First-principles data

When YCu2 [Imma] is calculated with PBE, the volume of the conventional unit cell is 216.6 Å³ and the number of formula units Z is 4.
We ran r2SCAN on Ba3Sr3As2PBr3 [Cm] and found that its volume of the conventional unit cell is 854.6 Å³ and its number of atoms in the cell is 24.
When Cm7Mo7O30 [R-3] is calculated with r2SCAN+U, the unit cell volume (hexagonal axes, 132 atoms) is 1665 Å³.
We ran r2SCAN on PbZnHg2S4 [I-42m] and found that its cell volume V (16 atoms) is 416.8 Å³.
We ran r2SCAN on AgInSe2 [R-3m] and found that its volume of the conventional unit cell (hexagonal axes, 12 atoms) is 270.7 Å³.
We ran r2SCAN on Cs2Au2SnS4 [Fddd] and found that its unit-cell volume (Z = 8) is 2249 Å³ and its volume per atom is 31.24 Å³.
When AlW3 [P2/m] is calculated with r2SCAN+rVV10, the conventional cell volume (Z = 1) is 61.52 Å³.
When TlAg2RhCl8 [P2/m] is calculated with r2SCAN+rVV10, the unit cell volume is 280.6 Å³ and the number of formula units Z is 1.
We ran PBEsol on TaNbGeSi3 [P4mm] and found that its conventional cell volume (6 atoms) is 88.80 Å³ and its volume per atom is 14.80 Å³.
We ran r2SCAN+rVV10 on FePd3Ag [Cmcm] and found that its conventional cell volume is 294.1 Å³, its number of atoms in the cell is 20 and its volume per atom is 14.70 Å³.
We ran r2SCAN on Au2F5 [P-1] and found that its conventional cell volume is 424.8 Å³ and its number of atoms in the cell is 28.
When BIn2N3 [P3m1] is calculated with LDA, the unit cell volume is 72.35 Å³ and the number of atoms in the cell is 6.
We ran PET-OMat-S+D3(BJ) (machine-learned potential) on B3AlSb4 [Pm] and found that its unit cell volume (Z = 1) is 164.2 Å³ and its volume per atom is 20.52 Å³.
When α-gadolinium metal is calculated with r2SCAN, the unit cell volume is 67.76 Å³ and the number of atoms in the cell is 2.
When ScAl2Ga2N5 [R3m] is calculated with r2SCAN+D3(BJ), the unit-cell volume (hexagonal axes) is 344.1 Å³, the number of formula units Z is 3 and the volume per atom is 11.47 Å³.
When NiInSn [R-3m] is calculated with r2SCAN, the conventional cell volume (hexagonal axes) is 352.3 Å³ and the number of formula units Z is 6.
When CaCo2O6 [P-31m] is calculated with r2SCAN, the volume of the unit cell (9 atoms) is 100.6 Å³.
When LuI3 [P63/m] is calculated with r2SCAN+D3(BJ), the unit cell volume is 343.6 Å³ and the number of formula units Z is 2.
We ran r2SCAN on SrW4Ge [Pmma] and found that its volume of the unit cell (72 atoms) is 1458 Å³.
We ran TM on Ca2HgNP [P4/mmm] and found that its conventional cell volume (Z = 1) is 99.06 Å³.
We ran r2SCAN on IrRhCuGa [F-43m] and found that its unit-cell volume is 211.1 Å³ and its number of formula units Z is 4.
We ran r2SCAN on TiRuAl [Amm2] and found that its unit cell volume (24 atoms) is 368.3 Å³.
We ran MACE-MPA-0 (machine-learned potential) on PbTiS4 [Cmmm] and found that its unit cell volume (Z = 2) is 279.9 Å³.
When RbPaAs2O6 [R-3] is calculated with r2SCAN, the cell volume (hexagonal axes, Z = 3) is 541.5 Å³.